{"formula": "Li2B6O9F2", "sg": "Cc", "xc": "r2SCAN", "mean phonon frequency (Li) [cm-1]": 332, "mean phonon frequency (B) [cm-1]": 917, "mean phonon frequency (O) [cm-1]": 583, "mean phonon frequency (F) [cm-1]": 353}
{"formula": "Ni3Ca2O8", "sg": "C2/m", "xc": "r2SCAN+U", "mean phonon frequency (Ca) [cm-1]": 239, "mean phonon frequency (Ni) [cm-1]": 362, "mean phonon frequency (O) [cm-1]": 479}
{"formula": "AlRbSe2", "sg": "Fddd", "xc": "r2SCAN+rVV10", "mean phonon frequency (Rb) [cm-1]": 60, "mean phonon frequency (Al) [cm-1]": 323, "mean phonon frequency (Se) [cm-1]": 129}
{"formula": "Cu2RhF6", "sg": "Pnnm", "xc": "r2SCAN", "mean phonon frequency (Cu) [cm-1]": 164, "mean phonon frequency (Rh) [cm-1]": 243, "mean phonon frequency (F) [cm-1]": 291}
{"formula": "SrCuScSe3", "sg": "Cmcm", "xc": "r2SCAN", "mean phonon frequency (Sr) [cm-1]": 100, "mean phonon frequency (Cu) [cm-1]": 123, "mean phonon frequency (Sc) [cm-1]": 183, "mean phonon frequency (Se) [cm-1]": 142}
{"formula": "Gd3La13O24", "sg": "C2", "xc": "r2SCAN", "mean phonon frequency (La) [cm-1]": 141, "mean phonon frequency (Gd) [cm-1]": 136, "mean phonon frequency (O) [cm-1]": 338}
{"formula": "BiGdO3", "sg": "R-3", "xc": "r2SCAN", "mean phonon frequency (Gd) [cm-1]": 135, "mean phonon frequency (Bi) [cm-1]": 106, "mean phonon frequency (O) [cm-1]": 346}
{"formula": "Mg2ZnSb2", "sg": "Ibam", "xc": "r2SCAN", "mean phonon frequency [cm-1]": 130, "Debye temperature of the mean phonon frequency [K]": 250, "widest phonon gap [cm-1]": 0, "zero point energy [meV/atom]": 24.3, "isochoric specific heat at 298 K [J/(g K)]": 0.336}
{"formula": "CrCuSbO6", "sg": "P42nm", "xc": "r2SCAN+U", "mean phonon frequency (Cu) [cm-1]": 251, "mean phonon frequency (Cr) [cm-1]": 315, "mean phonon frequency (Sb) [cm-1]": 222, "mean phonon frequency (O) [cm-1]": 462}
{"formula": "Ag3PO4", "sg": "C2/c", "xc": "r2SCAN", "mean phonon frequency (Ag) [cm-1]": 94, "mean phonon frequency (P) [cm-1]": 599, "mean phonon frequency (O) [cm-1]": 472}
{"formula": "KAgP2O6", "sg": "P21/c", "xc": "r2SCAN", "mean phonon frequency (K) [cm-1]": 117, "mean phonon frequency (Ag) [cm-1]": 77, "mean phonon frequency (P) [cm-1]": 625, "mean phonon frequency (O) [cm-1]": 509}
{"formula": "GaAgGeSe4", "sg": "I-4", "xc": "r2SCAN+rVV10", "mean phonon frequency (Ag) [cm-1]": 79, "mean phonon frequency (Ga) [cm-1]": 177, "mean phonon frequency (Ge) [cm-1]": 198, "mean phonon frequency (Se) [cm-1]": 150}
{"formula": "IrScCaO6", "sg": "P-31c", "xc": "r2SCAN", "mean phonon frequency (Ca) [cm-1]": 194, "mean phonon frequency (Sc) [cm-1]": 237, "mean phonon frequency (Ir) [cm-1]": 194, "mean phonon frequency (O) [cm-1]": 425}
{"formula": "TiMnMgS4", "sg": "Imma", "xc": "r2SCAN", "mean phonon frequency (Mg) [cm-1]": 250, "mean phonon frequency (Mn) [cm-1]": 149, "mean phonon frequency (Ti) [cm-1]": 172, "mean phonon frequency (S) [cm-1]": 230}
{"formula": "GaZr3O", "sg": "Cmcm", "xc": "r2SCAN", "mean phonon frequency (Zr) [cm-1]": 170, "mean phonon frequency (Ga) [cm-1]": 176, "mean phonon frequency (O) [cm-1]": 380}
{"formula": "Li2O", "sg": "Pnma", "xc": "r2SCAN", "mean phonon frequency (Li) [cm-1]": 448, "mean phonon frequency (O) [cm-1]": 370}
{"formula": "GdSI", "sg": "Pmmn", "xc": "r2SCAN+rVV10", "mean phonon frequency (Gd) [cm-1]": 107, "mean phonon frequency (S) [cm-1]": 232, "mean phonon frequency (I) [cm-1]": 73}
{"formula": "WAlCa2O6", "sg": "P21/c", "xc": "r2SCAN+U", "mean phonon frequency (Ca) [cm-1]": 211, "mean phonon frequency (Al) [cm-1]": 401, "mean phonon frequency (W) [cm-1]": 196, "mean phonon frequency (O) [cm-1]": 446}
{"formula": "MgSr2SbAs", "sg": "Cmc21", "xc": "r2SCAN+rVV10", "mean phonon frequency (Sr) [cm-1]": 109, "mean phonon frequency (Mg) [cm-1]": 222, "mean phonon frequency (Sb) [cm-1]": 105, "mean phonon frequency (As) [cm-1]": 133}
{"formula": "InCr(BF4)F2", "sg": "P1", "xc": "r2SCAN+U", "mean phonon frequency (In) [cm-1]": 82, "mean phonon frequency (Cr) [cm-1]": 220, "mean phonon frequency (B) [cm-1]": 889, "mean phonon frequency (F) [cm-1]": 311}
{"formula": "CuHo3SiS7", "sg": "P63", "xc": "r2SCAN", "mean phonon frequency (Ho) [cm-1]": 99, "mean phonon frequency (Cu) [cm-1]": 150, "mean phonon frequency (Si) [cm-1]": 399, "mean phonon frequency (S) [cm-1]": 259}
{"formula": "Bi2BaF12", "sg": "P-1", "xc": "r2SCAN+rVV10", "mean phonon frequency (Ba) [cm-1]": 92, "mean phonon frequency (Bi) [cm-1]": 152, "mean phonon frequency (F) [cm-1]": 290}
{"formula": "Ca5Se4S", "sg": "Immm", "xc": "r2SCAN+rVV10", "mean phonon frequency (Ca) [cm-1]": 181, "mean phonon frequency (Se) [cm-1]": 133, "mean phonon frequency (S) [cm-1]": 202}
{"formula": "L12 Ni3Mn", "xc": "r2SCAN", "mean phonon frequency (Mn) [cm-1]": 224, "mean phonon frequency (Ni) [cm-1]": 209}